Compound; Symmetry; Theory; Result
Ti2Si5; Cmcm; r2SCAN meta-GGA; "unit cell volume 439.3 Å³; number of formula units Z 4"
CrIr3; I4/mmm, No. 139; r2SCAN meta-GGA; volume of the conventional unit cell (Z = 2) 110.7 Å³
BaIn2Ni; Cmcm, No. 63; r2SCAN meta-GGA; cell volume (Z = 4) 414.9 Å³
rock salt SrTe; -; MS2; "cell volume 300.3 Å³; number of formula units Z 4"